crystal	symmetry	theory	result
C20H15ClN2O	P-1, no. 2	r2SCAN+rVV10	electric field gradient V_zz at O -15.2 ×10²¹ V/m²; EFG asymmetry (O) 0.11; magnitude of the O quadrupole coupling constant 9.41 MHz; frequency of the uppermost O NQR line 2.82 MHz; electric field gradient V_zz at Cl 2.56 ×10²¹ V/m²; EFG asymmetry (Cl) 0.71
Sr3GaAlSi2	Imm2, no. 44	DFT-r2SCAN	electric field gradient V_zz at Ga -3.36 ×10²¹ V/m²; EFG asymmetry (Ga) 0.56; magnitude of the Ga quadrupole coupling constant 13.9 MHz; frequency of the uppermost Ga NQR line 7.30 MHz; electric field gradient V_zz at Al 1.17 ×10²¹ V/m²; EFG asymmetry (Al) 0.66
PbTeO4	C2/c, no. 15	DFT-r2SCAN	electric field gradient V_zz at Pb -18.6 ×10²¹ V/m²; EFG asymmetry (Pb) 0.98; electric field gradient V_zz at Te -22.2 ×10²¹ V/m²; EFG asymmetry (Te) 0.11
Sc2Mg2Pd	I4/mmm	DFT-r2SCAN	electric field gradient V_zz at Sc 0.40 ×10²¹ V/m²; EFG asymmetry (Sc) 0.00; magnitude of the Sc quadrupole coupling constant 2.14 MHz; frequency of the uppermost Sc NQR line 0.459 MHz; electric field gradient V_zz at Mg 0.06 ×10²¹ V/m²; EFG asymmetry (Mg) 0.00
Y2Bi4S9	P-3c1, no. 165	r2SCAN+rVV10	electric field gradient V_zz at Y 1.02 ×10²¹ V/m²; EFG asymmetry (Y) 0.00
TiTaW4	Cmmm, no. 65	DFT-r2SCAN	electric field gradient V_zz at Ti 0.65 ×10²¹ V/m²; EFG asymmetry (Ti) 0.13; magnitude of the Ti quadrupole coupling constant 3.88 MHz; frequency of the uppermost Ti NQR line 0.829 MHz; electric field gradient V_zz at Ta -1.81 ×10²¹ V/m²; EFG asymmetry (Ta) 0.87
Y2CoPdAl4	Amm2, no. 38	DFT-r2SCAN	electric field gradient V_zz at Co -2.22 ×10²¹ V/m²; EFG asymmetry (Co) 0.49; magnitude of the Co quadrupole coupling constant 22.6 MHz; frequency of the uppermost Co NQR line 4.72 MHz; electric field gradient V_zz at Pd 2.32 ×10²¹ V/m²; EFG asymmetry (Pd) 0.29
Ho3GaO6	Cmc2_1, no. 36	DFT-r2SCAN	electric field gradient V_zz at Ga -4.80 ×10²¹ V/m²; EFG asymmetry (Ga) 0.25; magnitude of the Ga quadrupole coupling constant 19.9 MHz; frequency of the uppermost Ga NQR line 10.0 MHz
CaHf(PO4)2	Pnma, no. 62	DFT-r2SCAN	electric field gradient V_zz at Ca -4.70 ×10²¹ V/m²; EFG asymmetry (Ca) 0.70; magnitude of the Ca quadrupole coupling constant 4.64 MHz; frequency of the uppermost Ca NQR line 0.942 MHz; electric field gradient V_zz at Hf -14.9 ×10²¹ V/m²; EFG asymmetry (Hf) 0.67
CuIn4SnS8	R3m, no. 160	DFT-r2SCAN	electric field gradient V_zz at Cu 0.11 ×10²¹ V/m²; EFG asymmetry (Cu) 0.00; magnitude of the Cu quadrupole coupling constant 0.606 MHz; frequency of the uppermost Cu NQR line 0.303 MHz; electric field gradient V_zz at Sn -0.59 ×10²¹ V/m²; EFG asymmetry (Sn) 0.00
Ba3CoC4	C2/m, no. 12	DFT-r2SCAN	electric field gradient V_zz at Co -18.2 ×10²¹ V/m²; EFG asymmetry (Co) 0.23; magnitude of the Co quadrupole coupling constant 184 MHz; frequency of the uppermost Co NQR line 39.3 MHz
Ca2YVO6	P2_1/c, no. 14	DFT-r2SCAN	electric field gradient V_zz at V -1.30 ×10²¹ V/m²; EFG asymmetry (V) 0.86; magnitude of the V quadrupole coupling constant 1.64 MHz; frequency of the uppermost V NQR line 0.323 MHz